When orthorhombic ScGaTe<sub>3</sub> (space group Cmc2<sub>1</sub>) is calculated with HSE06+D3(BJ), the cell volume is 583.3 Å³ and the number of atoms in the cell is 20.

We ran r2SCAN on trigonal Ca<sub>2</sub>YSe<sub>3</sub> (space group P-3m1) and found that its unit cell volume (6 atoms) is 150.7 Å³ and its volume per atom is 25.11 Å³.

When orthorhombic AlGa<sub>4</sub>N<sub>3</sub>O<sub>3</sub> (space group Pmm2) is calculated with vdW-DF-cx, the cell volume is 134.8 Å³ and the number of atoms in the cell is 11.

When trigonal InCu<sub>2</sub> (space group P-3m1) is calculated with r2SCAN, the unit cell volume (Z = 1) is 46.95 Å³.

When triclinic Mg<sub>2</sub>Zn<sub>3</sub>S<sub>2</sub>O<sub>3</sub> (space group P1) is calculated with r2SCANh, the conventional cell volume (10 atoms) is 147.2 Å³ and the volume per atom is 14.72 Å³.

We ran r2SCAN on tetragonal MgAu<sub>5</sub>Zn (space group P4/mmm) and found that its cell volume (Z = 1) is 123.8 Å³ and its volume per atom is 17.69 Å³.

We ran r2SCAN on karrooite (magnesium dititanate) and found that its unit-cell volume (Z = 4) is 363.2 Å³.

When tetragonal Sr<sub>5</sub>Si<sub>3</sub> (space group I4/mcm) is calculated with r2SCAN, the unit cell volume is 1035 Å³ and the number of formula units Z is 4.

We ran r2SCAN on rhombohedral Na<sub>2</sub>ScIO<sub>6</sub> (space group R-3) and found that its unit cell volume (hexagonal axes, Z = 3) is 349.5 Å³ and its volume per atom is 11.65 Å³.

When tetragonal LiCuAg<sub>2</sub>ZrSe<sub>4</sub> (space group P-42m) is calculated with r2SCAN, the unit cell volume is 221.1 Å³ and the number of formula units Z is 1.

When tetragonal La<sub>2</sub>Pt<sub>3</sub>AuAs<sub>4</sub> (space group P-4m2) is calculated with r2SCAN, the conventional cell volume (10 atoms) is 202.3 Å³.

We ran PBEsol on BaSrTe2 (space group P4/mmm) and found that its cell volume (4 atoms) is 156.8 Å³.